Computed values

Ti2MoP2 (space group P4/mbm) was studied in r2SCAN meta-GGA, where its R(450 nm) equals 48 %, its R(550 nm) equals 52 %, its R(633 nm) equals 57 % and its R(650 nm) equals 58 %.